First-principles data

According to DFT-r2SCAN, ZrNiRhZn (I-4m2) has a permittivity at 633 nm (ε1) of 1.7 and a permittivity at 633 nm (ε2) of 20.